{"compound": "AgAuTi₂", "space_group": "I4/mmm, no. 139", "method": "PBEsol", "DOS near EF (about ±0.2 eV) [states/eV per atom]": 1.245, "average vF [10⁵ m/s]": 3.855, "total energy with respect to the Pmma structure [meV atom⁻¹]": 92.42}